r²SCAN+U+rVV10 run on KCu2MoBr8 in P-1 finished: effective hole mass along a direction 2° from the a axis = 2.0 m_0, effective mass of holes in a direction inclined at 11° to [011] = 13 m_0, effective mass of holes in a direction inclined at 12° to [01−1] = 25 m_0
r²SCAN shifted to the HSE06 gap run on KVO2F2 in No. 11 finished: refractive index in the long-wavelength limit = 1.85, optical dielectric constant = 3.42, refractive index at 589 nm = 1.92, optical birefringence (λ → ∞) = 0.368, birefringence value (Δn) at λ = 589 nm = 0.467, Abbe number V_d = 15
r²SCAN+rVV10 with HSE06 band edges run on Immm V3B4(001) on I-4 ZnAl2Se4(100) (remark: this method failed a lab check: a barrier's change between two metals on one substrate) finished: electron Schottky barrier = 1.66 eV, hole Schottky barrier = 1.57 eV
BSE on r²SCAN run on copper(I) tetrathiophosphate in No. 31 finished: X-ray linear dichroism (XLD) at the sulfur K edge = 0.35 Mb, energy of the first S K-edge peak below the conduction band minimum (BSE) = 1.0 eV
DFT (r2SCAN) run on Sc3HfSi8 in No. 25 (remark: metallic, and in good metals electrons carry most of the heat) finished: Pugh's ratio B/G = 1.24, longitudinal acoustic velocity = 6.87 km/s, S-wave velocity V_S = 4.29 km/s, Debye velocity = 4.72 km/s, Debye temperature = 551 K, minimal lattice thermal conductivity (k_min) = 1.3 W/(m K)
r²SCAN+rVV10 with HSE06 band edges run on MgHg2CdTe4 in No. 121, tellurium-site vacancy finished: (2+/0) level relative to the valence band maximum = 0.60 eV, (2+/0) level's depth below the conduction band minimum = 0.51 eV, (0/2-) level relative to the valence band maximum = 0.85 eV, (0/2-) level's depth below the conduction band minimum = 0.26 eV
HSE06+SOC run on AgInTe2 in I-42d, holes finished: peak thermoelectric power factor per relaxation time at 300 K = 5.2 ×10¹⁰ W/(m K² s), peak thermoelectric power factor per relaxation time at 600 K = 15 ×10¹⁰ W/(m K² s), peak thermoelectric power factor per relaxation time at 900 K = 28 ×10¹⁰ W/(m K² s)
r²SCAN+rVV10 run on alpha-dilanthanum trisulfide finished: 44 component of the elastic stiffness tensor in Voigt notation = 44.4 GPa, 55 component of the elastic stiffness tensor in Voigt notation = 40.3 GPa, 66 component of the elastic stiffness tensor in Voigt notation = 36.5 GPa
BEEF-vdW run on InScGe2O7 in No. 12 finished: median ħω of optical transitions = 8.127 eV
hybrid DFT (HSE06) run on La4Al2O in No. 139 finished: enthalpy of formation = -1.0 eV/atom
r²SCAN+rVV10 run on SrGe2F6 in No. 12 finished: average Bader volume of Sr = 16.9 Å³, average Bader volume of Ge = 19.1 Å³, average Bader volume of F = 14.8 Å³
DFT (r2SCAN) run on Zr2PdPtCu2Al2 in No. 115 finished: wavelength of the reflectance dip = 420 nm, dip reflectivity R_dip = 37 %